We ran DFT (r2SCAN) on Hf4NiGe [I422, No. 97] and found that its unit cell volume is 223.0 Å³ and its number of atoms in the cell is 12.

When WSn2S4Se2 [C2/m, No. 12] is calculated with rVV10, the unit cell volume is 423.7 Å³ and the number of atoms in the cell is 18.

We ran DFT (r2SCAN) on FeNbF6 [Fm-3m, No. 225] and found that its unit cell volume (32 atoms) is 511.0 Å³.

We ran LAK on Ti3GeC2 MAX phase and found that its cell volume V is 150.2 Å³ and its number of formula units Z is 2.